{"formula": "tetragonal HfIr5Ta4", "sg": "P4/mmm, tetragonal", "xc": "DFT (r2SCAN)", "wavelength (dip in reflectance) [nm]": 740, "reflectance (dip in reflectance) [%]": 36}
{"formula": "Sr2Ga", "sg": "Pnma", "case": "(101) surface", "xc": "r²SCAN+rVV10", "surface energy [J/m²]": 0.64}
{"formula": "F-43m ZnS(110) on I4mm BaSrTi2O6(100) [perovskite (110)]", "xc": "r²SCAN+rVV10 with HSE06 band edges", "valence offset (film less substrate) [eV]": 2.10, "conduction offset (film less substrate) [eV]": 2.20}
{"formula": "CaRh2GaSi", "sg": "P4/nmm", "case": "Cu substituting for Ga, 1 in 6", "xc": "DFT (r2SCAN)", "density of states within about 0.4 eV of the Fermi level [states/eV per atom]": 0.336}
{"formula": "rhombohedral CaMgS8Sc4", "sg": "R3m, rhombohedral", "xc": "DFT (r2SCAN)", "largest shear thickness coupling k2 [%]": 4.7, "largest clamped film e31f [C/m²]": 0.45, "largest harvesting figure [GPa]": 2.0}
{"formula": "tetragonal Ca2Ga2InRh5", "sg": "P4/mbm, tetragonal", "xc": "DFT (r2SCAN)", "electrons per atom (filled shells, Ga 4s)": 1.2, "band centre from the Fermi level (filled shells, Ga 4s) [eV]": -7.15, "electrons per atom (filled shells, Ga 4p)": 2.2, "band centre from the Fermi level (filled shells, Ga 4p) [eV]": -3.24}
{"formula": "rhombohedral CFLa2", "sg": "R-3m, rhombohedral", "xc": "DFT (r2SCAN)", "interband ε2 (3 eV)": 4.6, "interband ε2 (5 eV)": 4.4}
{"formula": "monoclinic CsP2ScSe7", "sg": "C2, monoclinic", "xc": "r²SCAN+rVV10", "electron density of states mass [m_e]": 0.84, "effective density of conduction states at 300 K [per cm³]": 1.9e+19, "distance to the next conduction band [eV]": 0.51, "hole mass [m_e]": 2.4, "hole density of states mass [m_e]": 3.4, "effective density of valence states at 300 K [per cm³]": 1.6e+20}
{"formula": "FeScF6", "sg": "R-3", "xc": "r²SCAN+U", "field gradient Vzz (Fe) [×10²¹ V/m²]": -0.24, "field gradient's asymmetry (Fe)": 0.00, "field gradient Vzz (Sc) [×10²¹ V/m²]": -0.23, "field gradient's asymmetry (Sc)": 0.00, "quadrupole coupling size (Sc) [MHz]": 1.21, "highest NQR line (Sc) [MHz]": 0.260}
{"formula": "monoclinic O4TiW", "sg": "C2/m, monoclinic", "xc": "DFT (PBEsol)", "formation energy [eV per atom]": -2.44}
{"formula": "BaRhRuO6", "sg": "P312", "xc": "r²SCAN + SOC", "orbital moments (spins along c, Rh) [μB]": 0.036, "orbital moments (spins along c, Ru) [μB]": -0.031, "orbital moments (spins along [1 −1 0], Rh) [μB]": 0.049, "orbital moments (spins along [1 −1 0], Ru) [μB]": -0.029}
{"formula": "Mg30CoAlO32", "sg": "P4/mmm", "xc": "r²SCAN+U shifted to the HSE06 gap", "theoretical onset above band gap [eV]": 3.28, "onset of direct absorption at 10 per μm [eV]": 6.37, "direct absorption at 589 nm [per μm]": 0.00, "efficiency of an ideal solar cell 0.5 μm thick by direct absorption [%]": 0.0}
{"formula": "monoclinic Br6MnTlV", "sg": "C2, monoclinic", "xc": "hybrid DFT (HSE06)", "theoretical band gap [eV]": 1.71}
{"formula": "rhombohedral Ca6EuO17P4", "sg": "R-3m, rhombohedral", "xc": "DFT (r2SCAN)", "field gradient Vzz (Ca) [×10²¹ V/m²]": 2.62, "field gradient's asymmetry (Ca)": 0.49, "quadrupole coupling size (Ca) [MHz]": 2.59, "highest NQR line (Ca) [MHz]": 0.541, "field gradient Vzz (Eu) [×10²¹ V/m²]": 15.1, "field gradient's asymmetry (Eu)": 0.00}
{"formula": "tetragonal As3V5", "sg": "I4/mcm, tetragonal", "xc": "DFT (r2SCAN)", "formation energy [eV per atom]": -0.50}
{"formula": "amorphous Al75Mg25 oxide", "xc": "r²SCAN with HSE06's shift", "remark": "a learned potential made the glass", "theoretical Tauc gap [eV]": 5.238, "refractive index at 633 nm": 1.657}
{"formula": "BaSr2La", "sg": "P4/mmm", "xc": "BLYP", "remark": "doubtful: it relaxed to a cell whose proportions differ from the given one's by over 8%; without LO-TO splitting", "highest zone-center phonon [cm⁻¹]": 99}
{"formula": "Ca2RhIrO6", "sg": "C2/m", "xc": "DFT (r2SCAN)", "mean Bader charge (Ca) [e]": 1.59, "mean Bader charge (Rh) [e]": 1.48, "mean Bader charge (Ir) [e]": 1.80, "mean Bader charge (O) [e]": -1.08}
{"formula": "trigonal AgBa2In6Rh", "sg": "P-3m1, trigonal", "xc": "DFT (r2SCAN)", "absorption of a small sphere in water (400 to 700 nm) [μm²/μm³]": 17, "absorption of a small sphere in water (700 to 1350 nm) [μm²/μm³]": 6.8}
{"formula": "tetragonal Br4EuFr2", "sg": "I4/mmm, tetragonal", "xc": "r²SCAN+rVV10", "sizes of spin moments (with spin-orbit coupling, Eu) [μB]": 6.84, "net spin moment (with spin-orbit coupling) [μB per formula unit]": 6.98}
{"formula": "trigonal BiIn4", "sg": "P-3m1, trigonal", "xc": "DFT-LDA", "lowest optical phonon at the zone centre (negative if imaginary) [cm⁻¹]": 19.81}
{"formula": "monoclinic Al2N4ScY", "sg": "C2/m, monoclinic", "case": "+2.4% biaxial strain in the (010) plane, other dimensions held", "xc": "DFT (PBEsol)", "lowest optical phonon at the zone centre (negative if imaginary) [cm⁻¹]": 159.9, "mean electronic relative permittivity": 8.182, "long-wavelength refractive index (mean over directions)": 2.860}
{"formula": "CsNiBr3", "sg": "P63/mmc", "xc": "r²SCAN+U+rVV10", "energy above hull [meV/atom]": 0.0, "density [g/cm³]": 4.78}
{"formula": "orthorhombic Mg2MnSe3", "sg": "Imm2, orthorhombic", "case": "(1 0 0) slab, 4.2 Å film", "xc": "DFT (r2SCAN)", "remark": "not the ground state", "surface ionization energy [eV]": 5.87}